Within r2SCAN meta-GGA, EuScGe (space group I4/mmm) is found to have a bulk modulus K of 51 GPa. Within r2SCAN meta-GGA, tetragonal TaPt₁₂Al₃ (space group P4/mmm, no. 123) is found to have a bulk modulus K of 252 GPa. tetragonal La₂Ir₄InSb₃ (space group P4̄m2, no. 115) was studied in r2SCAN meta-GGA, where its bulk modulus K equals 141 GPa. Within r2SCAN+U, triclinic KMn₂O₄ (space group P1̄, no. 2) is found to have a bulk modulus K of 84 GPa. Within r2SCAN meta-GGA, monoclinic Ba₃Er₂Cu₂PtO₁₀ (space group C2/m, no. 12) is found to have a bulk modulus K of 120 GPa. Within r2SCAN meta-GGA, tetragonal Hf₂Nb₂Au (space group I4/mmm, no. 139) is found to have a bulk modulus K of 153 GPa. monoclinic Ba₈ZnGe₂ (space group C2/m, no. 12) was studied in r2SCAN meta-GGA, where its bulk modulus K equals 15 GPa. orthorhombic SrCu₆Al₆ (space group Immm, no. 71) was studied in r2SCAN meta-GGA, where its bulk modulus K equals 105 GPa.